compound & space group & case & method & four-phonon scattering rate normalized to the total rate for heat-carrying phonons at room temperature (BTE at the HSE06 level) [%] & thermal-conductivity-weighted median phonon mean free path at room temperature from HSE06 BTE calculations [nm] \\
\hline
Sr4Mn3O10 & Cmce & temperature: 300 & HSE06 & 14.7 & 3.8 \\